compound & space group & case & method & remark & result \\
\hline
(1 0 1) PtTe surface & P4$_2$/mmc & 10.2 Å thick film & HISS+SOC & - & computed direct band gap 1.069 eV \\
Al7BN8 & Cm & N vacancy, site 2a at 0.42 0 0.67 & DD-RSH-CAM & - & full width at half maximum of the emission band at room temperature for electron capture at charge +2 0.70 eV \\
WSb$_2$O$_6$ & P-1 & Sb vacancy, 2i, frac. coords. 0.42 0.37 0.33, growth conditions minimizing the defect's E$_{form}$ & r2SCAN with HSE06 band edges & - & formation energy at the VBM for charge state +1 3.12 eV; formation energy at the VBM for charge state 0 4.33 eV; formation energy at the VBM for charge state -1 5.05 eV; formation energy at the VBM for charge state -3 7.49 eV \\
Cr$_3$FeNi$_{12}$ & P4/mmm & - & r²SCAN & - & atomic volume 11.0 Å^3/atom \\
AlMo4S8 & R3m & - & r²SCAN & - & electron effective mass 11.00 m_e \\
YCo$_3$Ni$_2$ & P6/mmm & - & r²SCAN & - & ΔE$_f$ -0.14 eV atom⁻¹ \\
NaLiPbF$_6$ & P-31c & - & r2SCAN shifted to the HSE06 gap & - & refractive index for 589 nm light polarised normal to the c axis 1.52; refractive index n$_c$ at 589 nm 1.48 \\
Sc$_4$TaRh$_5$ & P4/mmm & - & r²SCAN & - & DOS at E$_F$ with SOC 0.53 per eV per atom; E$_{coh}$ with spin-orbit coupling 5.90 eV atom⁻¹ \\
Cs2AlP3O10 & P21/c & - & r²SCAN & - & first-neighbor distance r(P–O) 1.48 Å; first-neighbor distance r(Al–O) 1.86 Å; first-neighbor distance r(Cs–O) 3.00 Å \\
HgNi$_3$O$_4$ & P-3m1 & - & r2SCAN+U & - & net spin moment 0.00 Bohr magnetons per atom \\
CdGaAsS & R3m & - & r²SCAN & - & harmonic average of the effective mass of holes over crystal directions 0.150 m_e \\
K2NaCo2F7 & C2 & - & HSE06 & - & computed smallest direct gap 5.10 eV \\
CaAs$_2$O$_6$ & P6$_3$/mcm & - & r²SCAN & - & Ca-projected ⟨ω$_{ph}$⟩ 210 cm^-1; As-projected ⟨ω$_{ph}$⟩ 323 cm^-1; O-projected ⟨ω$_{ph}$⟩ 513 cm^-1 \\
Zr$_5$Pb$_3$Sn & P6$_3$/mcm & - & r²SCAN & - & ΔE$_f$ -0.46 eV atom⁻¹ \\
SrAg4Ge2 & Cmmm & - & r²SCAN & - & B$_0$ 73 GPa \\
ordered HgTe$_{0.25}$S$_{0.75}$ & Pmn2$_1$ & - & HSE06 + SOC & - & maximum hole effective mass over all directions 1.4 m_e; valence-band density-of-states effective mass 0.62 m_e; N$_V$ (300 K) 1.2e+19 per cm³ \\
Hf2Co2Zn3 & C2/m & - & r²SCAN & - & ΔE$_f$ -0.21 eV atom⁻¹ \\
MoCl3 & P-31c & at 600 K & r2SCAN+U+rVV10 & - & lattice thermal conductivity κ$_L$ 1.7 W/m-K; isotopically pure lattice thermal conductivity 1.7 W/m-K; κ$_{ph}$ with boundary scattering for 100 nm grains 1.5 W/m-K; phonon thermal diffusivity 1.0 mm²/s; isochoric heat capacity per unit volume 1.67 MJ/(m³ K); heat-capacity-weighted anharmonic phonon linewidth as a percentage of frequency 2.9 \\
ordered Rb$_{0.5}$Li$_{0.5}$Br & Immm & - & r²SCAN & - & frequency of the lowest Γ-point optical mode (negative values denote imaginary frequencies) 26.72 cm^-1; relative permittivity ε$_r$ (electronic contribution, averaged over directions) 2.603; static refractive index n(0) averaged over directions 1.613 \\
VSe$_2$ & Pa-3 & - & HSE06+D3 & - & computed bandgap 1.82 eV \\
spinel CuAl$_5$S$_8$ & - & - & r²SCAN & - & frequency of the most intense Raman mode 456 cm^-1; % of total integrated Raman intensity in the dominant peak 48; scattering efficiency of the strongest Raman line 340 ×10⁻⁹ per cm per sr; total Raman scattering efficiency 710 ×10⁻⁹ per cm per sr; mean optical dielectric constant 6.12 \\
Ag2PbGeS4 & Ama2 & - & r²SCAN & signs depend on the cell's orientation & second-order non-linear optical coefficient d31 -25.7 pm/V; second-order non-linear optical coefficient d32 17.4 pm/V; second-order non-linear optical coefficient d33 -6.84 pm/V \\
Y$_3$PdAg$_2$ & P4/mmm & - & PET-OMat-S (machine-learned potential) & - & atomic volume 23.3 Å^3/atom \\
Ba$_2$In$_2$Bi$_2$As & C2/m & - & r2SCAN+rVV10 & - & ε$_2$ at 3 eV excluding the intraband (Drude) term 12; ε$_2$ at 5 eV excluding the intraband (Drude) term 6.2 \\
Zr8C3ON4 & R-3m & - & r²SCAN & - & shear modulus of elasticity 164 GPa; Young's modulus E 401 GPa; Poisson's ratio 0.22; mass density 6.98 g cm⁻³; bulk modulus under hydrostatic loading 243 GPa; universal elastic anisotropy index 0.10 \\
CuCd2GaTe4 & I-42m & - & r2SCAN + SOC & The undoped crystal's own electrons and holes change the coefficient by 10 μV/K or more up to 10¹⁹ per cm³ at 900 K, and the second set's often at heavier doping and lower temperature too. Those values hang on the gap, and on giving electrons and holes the same relaxation time. r2SCAN usually makes a gap too narrow. HSE06 gives these bands a gap of 1.09 eV & intrinsic conductivity normalised by the relaxation time τ at 600 K 0.0077 ×10¹⁸ per Ω m s; intrinsic conductivity normalised by the relaxation time τ at 900 K 0.10 ×10¹⁸ per Ω m s \\
Ta$_2$Zr$_2$MoP$_5$ & P-6m2 & - & HSE06 & doubtful: it includes the strain energy of another functional's geometry & ΔE$_f$ -1.06 eV atom⁻¹ \\
Y$_6$Ge$_2$TeSe$_3$ & C2/m & - & r2SCAN+rVV10 & - & R(450 nm) 32 %; R(550 nm) 30 %; R(633 nm) 34 %; R(650 nm) 34 % \\
Rb4Ce3PuSe8 & R-3m & - & r2SCAN+rVV10 shifted to the HSE06 gap & - & computed offset of the absorption onset above the band gap 0.00 eV; E$_{onset}$ (direct absorption, α = 10/μm) 4.31 eV; 589 nm absorption coefficient due to k-conserving transitions 0.00 per μm; ideal solar cell efficiency η (thickness L = 0.5 μm, direct absorption) 5.6 % \\
Si$_2$GeC$_3$ & Cm & (100) biaxial strain, ε = -0.8% & GFN1-xTB (tight binding) & - & electron effective mass 0.72 m_e \\
ZnBeS$_2$ & Pna2$_1$ & calculated at 600 K & r²SCAN & - & cutoff frequency for 50% of the phonon heat transport 58 cm^-1; cutoff frequency for 90% of the phonon heat transport 92 cm^-1 \\
TiB(001) [Pnma]/PtSn(10-11) [P6$_3$/mmc] & - & - & r2SCAN+rVV10 & - & separation work 3.43 J/m2; smallest cross-interface atomic separation 2.19 Å; contact potential -0.856 eV \\